Simulation summary

Crystal; Symmetry; Case; Method; Size of cubic forces relative to harmonic forces in per cent for classical thermal motion; 4ph percentage of the scattering rate of heat-carrying modes; Wave-like tunneling share of κL in percent
Y3InO6; Cmc21; at 300 K; r2SCAN; 16; 9; 13